Computed values

ZnMoO4 (P21/c) | r2SCAN+D3(BJ) (remark: doubtful: the cell may not be fully relaxed) | average ε∞: 2.313
BeTlAlSe4 (No. 82) | DFT (r2SCAN) (remark: doubtful) | average ε∞: 7.475 | isotropically averaged refractive index n(λ → ∞): 2.734
BaSrAlTaO6 (F-43m) | DFT-PBEsol | average ε∞: 4.563 | isotropically averaged refractive index n(λ → ∞): 2.136 | refractive index difference ne − no: 0.000
Cd4PbS4Se (No. 160) | DFT-PBEsol (remark: doubtful) | average ε∞: 7.019 | isotropically averaged refractive index n(λ → ∞): 2.649